Calculated properties

We ran r²SCAN+rVV10 on KNaPaTe₃ in P2₁/m and found that its principal EFG component Vzz at the K site is -0.89 ×10²¹ V/m², its EFG asymmetry (K) is 0.52, its modulus of the potassium nuclear quadrupole coupling e²Qq/h is 1.29 MHz, its highest pure quadrupole resonance frequency of potassium is 0.676 MHz, its principal EFG component Vzz at the Na site is -0.086 ×10²¹ V/m² and its EFG asymmetry (Na) is 0.73.
When RbK₂Au₃Sb₂ in R3̄m is calculated with r²SCAN+rVV10, the principal EFG component Vzz at the Rb site is -1.37 ×10²¹ V/m², the EFG asymmetry (Rb) is 0.00, the modulus of the rubidium nuclear quadrupole coupling e²Qq/h is 4.41 MHz, the highest pure quadrupole resonance frequency of rubidium is 2.20 MHz, the principal EFG component Vzz at the K site is 1.51 ×10²¹ V/m² and the EFG asymmetry (K) is 0.00.
When Ba₂GaSn₃ in Cm is calculated with r2SCAN meta-GGA, the heat of formation is -0.67 eV per atom.
When C11H8Br2N4 in Cc is calculated with r²SCAN+rVV10, the shortest H–N bond length is 1.01 Å, the shortest C–H bond length is 1.08 Å, the shortest C–N bond length is 1.28 Å, the closest C–C contact distance is 1.38 Å and the shortest C–Br bond length is 1.90 Å.
When Zn5Te4Se in P3m1 is calculated with r²SCAN+rVV10 and r²SCAN, the elastic constant C11 is 89.9 GPa, the elastic constant C12 is 40.5 GPa, the elastic constant C13 is 29.9 GPa, the elastic constant C33 is 109 GPa, the elastic constant C44 is 20.6 GPa and the elastic constant C14 is 0.3 GPa.
We ran r²SCAN+U on clinopyroxene CaNiGe₂O₆ (600 K) and found that its median mean free path of heat-carrying phonons is 11 nm, its median speed of heat-carrying phonons is 3.2 km/s and its median τph (heat carriers) is 3.4 ps.
When RbNaHo2O4 in P-6m2 is calculated with r2SCAN meta-GGA, the mass density is 6.83 g/cm³ and the decomposition energy ΔEd (compound minus competing phases) is 20 meV atom⁻¹.
We ran r²SCAN with spin–orbit coupling on n-type conduction in Cu₂InGaS₄ in I4̄ (remark: The undoped crystal's own electrons and holes change the coefficient by 10 μV/K or more up to 10¹⁸ per cm³ at 900 K, and the second set's often at heavier doping and lower temperature too. Those values hang on the gap, and on giving electrons and holes the same relaxation time. r2SCAN usually makes a gap too narrow. HSE06 gives these bands a gap of 1.67 eV) and found that its thermopower at room temperature for a doping level of 1e+18 cm⁻³ is -246 μV K⁻¹, its thermopower at room temperature for a doping level of 1e+19 cm⁻³ is -92 μV K⁻¹ and its thermopower at room temperature for a doping level of 1e+20 cm⁻³ is -27 μV K⁻¹.